Calculated properties

We ran HSE06 on Y3InSe6 [Cmc21] and found that its theoretical least direct gap is 2.49 eV and its theoretical band gap with spin-orbit coupling is 2.28 eV.